Calculated properties

## Ti4CrAl3 (#123)
r²SCAN results
conventional cell volume: 129.7 Å³
number of formula units Z: 1

## ferrous orthotitanate (#15)
r2SCAN+U results
conventional cell volume (Z = 4): 313.6 Å³

## Ni3Sn2Sb2 (#12)
LDA results
conventional cell volume (Z = 2): 242.2 Å³
volume per atom: 17.30 Å³

## Si2GeC (P-4m2)
GGA-PBEsol results
conventional cell volume: 59.85 Å³
number of formula units Z: 1